| Formula | Symmetry | Functional | Result |
|---|---|---|---|
| LuNiCdIn4 | P4/mmm | r2SCAN | volume of the conventional unit cell 149.7 Å³; number of formula units Z 1 |
| LaYCu2Te4 | C2/m | HSEsol | unit-cell volume 441.9 Å³; number of formula units Z 2 |
| Ti2N2O | I4/mmm | PBEsol | unit cell volume (10 atoms) 139.2 Å³ |
| PtNiAl3 | P3m1 | PBEsol | conventional cell volume 73.70 Å³; number of formula units Z 1 |
| Co2Ni5Pt5 | C2/m | r2SCAN | volume of the unit cell 306.7 Å³; number of formula units Z 2 |
| Zr4InAlN2 | P-6m2 | PET-OMAD-S (machine-learned potential) | cell volume V 132.4 Å³; number of formula units Z 1 |
| Zn10S6TeSe3 | P1 | PBEsol | volume of the unit cell (20 atoms) 417.7 Å³; volume per atom 20.88 Å³ |
| BaSnS3 | Imma | PBE | cell volume 521.7 Å³; number of atoms in the cell 20 |
| AgSbBr4 | R-3m | PBE+D3(BJ) | volume of the unit cell (hexagonal axes, 18 atoms) 502.6 Å³; volume per atom 27.92 Å³ |
| Pd4CdGa | P1 | HSE06 | cell volume V 94.52 Å³; number of atoms in the cell 6 |
| Ti7Mn8Ga | R3m | r2SCAN | volume of the unit cell (hexagonal axes) 709.9 Å³; number of formula units Z 3; volume per atom 14.79 Å³ |
| Be2(BO3)(OH)·H2O | P1 | r²SCAN+rVV10 | cell volume 88.77 Å³; number of atoms in the cell 11; volume per atom 8.070 Å³ |